First-principles data

Y4RuZn3 (Pmmm) | DFT (r2SCAN) | hull distance: 10 meV atom⁻¹ | cohesion energy: 3.79 eV per atom | D(E$_F$): 0.73 per eV per atom | unenhanced Sommerfeld coefficient γ: 13.68 mJ/(mol K²) | density ρ: 6.22 g/cc
Na$_2$HPO$_3$ (P2$_1$/c) | DFT (r2SCAN) | isochoric molar heat capacity at 50 K: 23.1 J/(mol K) | isochoric molar heat capacity at 100 K: 60.9 J/(mol K) | isochoric molar heat capacity at 200 K: 96.6 J/(mol K) | isochoric molar heat capacity at 298 K: 115.5 J/(mol K) | isochoric molar heat capacity at 600 K: 146.3 J/(mol K) | isochoric molar heat capacity at 1000 K: 161.0 J/(mol K)
Mn$_2$SrP$_2$ (I4/mmm) | DFT (r2SCAN) | isochoric molar heat capacity at 50 K: 31.5 J/(mol K) | isochoric molar heat capacity at 100 K: 70.0 J/(mol K) | isochoric molar heat capacity at 200 K: 104.0 J/(mol K) | isochoric molar heat capacity at 298 K: 114.5 J/(mol K) | isochoric molar heat capacity at 600 K: 122.0 J/(mol K) | isochoric molar heat capacity at 1000 K: 123.5 J/(mol K)
Ti$_4$O$_5$ (I4/m), (001)-plane biaxial strain: +2% | PBEsol+DMFT | electronic specific heat coefficient C$_{el}$/T: 15.192 mJ/(mol K²)
Nb$_2$Te$_3$ (C2/m) | r²SCAN+rVV10 | hull distance: 19 meV atom⁻¹ | cohesion energy: 4.75 eV per atom | D(E$_F$): 0.41 per eV per atom | unenhanced Sommerfeld coefficient γ: 4.75 mJ/(mol K²) | density ρ: 7.62 g/cc | energy of formation including the spin-orbit interaction: -0.533 eV per atom
AlFe$_2$ (C2/m) | DFT (r2SCAN) | hull distance: 52 meV atom⁻¹ | cohesion energy: 4.48 eV per atom | D(E$_F$): 0.48 per eV per atom | unenhanced Sommerfeld coefficient γ: 3.42 mJ/(mol K²) | density ρ: 6.13 g/cc
CdTlCl$_3$ (Pnma) | r²SCAN+rVV10 | lattice vibrational entropy at 50 K: 44.5 J/(mol K) | lattice vibrational entropy at 100 K: 98.5 J/(mol K) | lattice vibrational entropy at 200 K: 172.0 J/(mol K) | lattice vibrational entropy at 298 K: 219.5 J/(mol K) | lattice vibrational entropy at 600 K: 305.0 J/(mol K) | lattice vibrational entropy at 1000 K: 368.0 J/(mol K)
Co$_3$FeSc$_4$ (I4/mmm) | PBEsol+DMFT | electronic specific heat coefficient C$_{el}$/T: 12.480 mJ/(mol K²)
WV (Fd$\bar{3}$m) | DFT (PBEsol) | lowest q = 0 optical phonon frequency ν$_{opt}$ (minus sign if imaginary): 193.2 cm^-1 | orientation-averaged linear thermal expansion coefficient α$_L$(300 K): 5.659 ppm/K | Grüneisen constant γ at 300 K: 1.626 | C$_P$(T = 300 K): 47.40 J/(mol K) | S(298.15 K): 57.34 J/(mol K)
Zr2Ti2C3 (C2/m), (010) surface, 4.8 Å film | PBEsol+DMFT | electronic specific heat coefficient C$_{el}$/T: 10.213 mJ/(mol K²)
Ta6NiPt (Pm-3) | PBEsol+DMFT | electronic specific heat coefficient C$_{el}$/T: 15.368 mJ/(mol K²)
HgBiN (C2/m) | r²SCAN+rVV10 | hull distance: 152 meV atom⁻¹ | cohesion energy: 2.56 eV per atom | D(E$_F$): 0.04 per eV per atom | unenhanced Sommerfeld coefficient γ: 0.24 mJ/(mol K²) | density ρ: 7.56 g/cc | energy of formation including the spin-orbit interaction: 0.128 eV per atom
a-Fe$_{65}$Zr$_8$Ga$_6$P$_{21}$ | DFT (r2SCAN) (remark: a learned potential made the glass) | vibrational entropy S$_{vib}$ at 300 K: 3.48 k_B per atom | zero point energy E$_{ZP}$: 39.0 meV atom⁻¹
ordered Ge$_{0.125}$Si$_{0.875}$ (Cmm2) | DFT (PBEsol) | lowest q = 0 optical phonon frequency ν$_{opt}$ (minus sign if imaginary): 99.41 cm^-1 | orientation-averaged linear thermal expansion coefficient α$_L$(300 K): 2.137 ppm/K | Grüneisen constant γ at 300 K: 0.334 | C$_P$(T = 300 K): 20.54 J/(mol K) | S(298.15 K): 21.90 J/(mol K)
Sc$_3$SbTe$_3$ (I4$_1$32) | r²SCAN+rVV10 | hull distance: 8 meV atom⁻¹ | cohesion energy: 4.62 eV per atom | D(E$_F$): 0.06 per eV per atom | unenhanced Sommerfeld coefficient γ: 0.98 mJ/(mol K²) | density ρ: 5.34 g/cc | energy of formation including the spin-orbit interaction: -1.340 eV per atom
In$_2$NiBa$_6$ (P2$_1$/c) | DFT (r2SCAN) | hull distance: 81 meV atom⁻¹ | cohesion energy: 2.64 eV per atom | D(E$_F$): 0.61 per eV per atom | unenhanced Sommerfeld coefficient γ: 12.96 mJ/(mol K²) | density ρ: 4.41 g/cc
HfRhCa$_2$O$_6$ (P2$_1$/c) | DFT (r2SCAN) | isochoric molar heat capacity at 50 K: 25 J/(mol K) | isochoric molar heat capacity at 100 K: 83 J/(mol K) | isochoric molar heat capacity at 200 K: 162 J/(mol K) | isochoric molar heat capacity at 298 K: 199 J/(mol K) | isochoric molar heat capacity at 600 K: 234 J/(mol K) | isochoric molar heat capacity at 1000 K: 244 J/(mol K)
Ir$_5$Ta$_4$Sb$_5$ (I$\bar{4}$) | DFT (r2SCAN) | isochoric molar heat capacity at 50 K: 104 J/(mol K) | isochoric molar heat capacity at 100 K: 235 J/(mol K) | isochoric molar heat capacity at 200 K: 314 J/(mol K) | isochoric molar heat capacity at 298 K: 333 J/(mol K) | isochoric molar heat capacity at 600 K: 344 J/(mol K) | isochoric molar heat capacity at 1000 K: 347 J/(mol K)
Li$_2$Cs$_2$GeO$_4$ (P$\bar{1}$) | DFT (r2SCAN) | lattice vibrational entropy at 50 K: 36.0 J/(mol K) | lattice vibrational entropy at 100 K: 84.6 J/(mol K) | lattice vibrational entropy at 200 K: 167.4 J/(mol K) | lattice vibrational entropy at 298 K: 233.1 J/(mol K) | lattice vibrational entropy at 600 K: 370.8 J/(mol K) | lattice vibrational entropy at 1000 K: 480.6 J/(mol K)
CuY$_4$S$_2$ (Cmcm) | DFT (r2SCAN) | hull distance: 8 meV atom⁻¹ | cohesion energy: 5.13 eV per atom | D(E$_F$): 0.47 per eV per atom | unenhanced Sommerfeld coefficient γ: 7.70 mJ/(mol K²) | density ρ: 4.84 g/cc
Al$_4$RuY$_2$Ge$_2$ (I4/mmm) | DFT (r2SCAN) | hull distance: 0.0 meV atom⁻¹ | cohesion energy: 4.82 eV per atom | D(E$_F$): 0.37 per eV per atom | unenhanced Sommerfeld coefficient γ: 7.83 mJ/(mol K²) | density ρ: 5.11 g/cc
K2(OH)Br (P21/m) | DFT (r2SCAN) | isochoric molar heat capacity at 50 K: 44.0 J/(mol K) | isochoric molar heat capacity at 100 K: 75.0 J/(mol K) | isochoric molar heat capacity at 200 K: 96.5 J/(mol K) | isochoric molar heat capacity at 298 K: 105.0 J/(mol K) | isochoric molar heat capacity at 600 K: 113.0 J/(mol K) | isochoric molar heat capacity at 1000 K: 116.0 J/(mol K)
PdBaGe (P2$_1$3) | DFT (r2SCAN) | hull distance: 0.0 meV atom⁻¹ | cohesion energy: 4.16 eV per atom | D(E$_F$): 0.22 per eV per atom | unenhanced Sommerfeld coefficient γ: 1.59 mJ/(mol K²) | density ρ: 6.66 g/cc
RuTi (R-3m) | DFT (PBEsol) | orientation-averaged linear thermal expansion coefficient α$_L$(300 K): 6.381 ppm/K | Grüneisen constant γ at 300 K: 1.668 | C$_P$(T = 300 K): 46.14 J/(mol K) | S(298.15 K): 52.26 J/(mol K)
Ba2NiAl (R3m) | PBEsol+DMFT | electronic specific heat coefficient C$_{el}$/T: 12.720 mJ/(mol K²)
VZn2Al (P4/mmm) | DFT (r2SCAN) | hull distance: 0.0 meV atom⁻¹ | cohesion energy: 3.00 eV per atom | D(E$_F$): 0.26 per eV per atom | unenhanced Sommerfeld coefficient γ: 2.44 mJ/(mol K²) | density ρ: 6.24 g/cc
Fe$_3$YSr$_2$O$_8$ (P4/mmm) | r²SCAN+U | lattice vibrational entropy at 50 K: 18 J/(mol K) | lattice vibrational entropy at 100 K: 76 J/(mol K) | lattice vibrational entropy at 200 K: 202 J/(mol K) | lattice vibrational entropy at 298 K: 305 J/(mol K) | lattice vibrational entropy at 600 K: 522 J/(mol K) | lattice vibrational entropy at 1000 K: 694 J/(mol K)
W2NiAl3 (R-3m) | PBEsol+DMFT | electronic specific heat coefficient C$_{el}$/T: 6.426 mJ/(mol K²)
FePSe$_4$ (C2/m) | PBEsol+DMFT | electronic specific heat coefficient C$_{el}$/T: 48.000 mJ/(mol K²)
Ga$_2$Ni (Fm$\bar{3}$m) | DFT (r2SCAN) | hull distance: 47 meV atom⁻¹ | cohesion energy: 3.76 eV per atom | D(E$_F$): 0.39 per eV per atom | unenhanced Sommerfeld coefficient γ: 2.76 mJ/(mol K²) | density ρ: 7.39 g/cc
AgMnTe2 (Ibam) | r²SCAN+rVV10 | hull distance: 75 meV atom⁻¹ | cohesion energy: 3.16 eV per atom | D(E$_F$): 0.30 per eV per atom | unenhanced Sommerfeld coefficient γ: 2.80 mJ/(mol K²) | density ρ: 6.32 g/cc | energy of formation including the spin-orbit interaction: -0.248 eV per atom
AlW$_2$V$_5$ (I4/mmm) | DFT (r2SCAN) | hull distance: 42 meV atom⁻¹ | cohesion energy: 5.50 eV per atom | D(E$_F$): 0.68 per eV per atom | unenhanced Sommerfeld coefficient γ: 12.88 mJ/(mol K²) | density ρ: 9.58 g/cc | energy of formation including the spin-orbit interaction: -0.134 eV per atom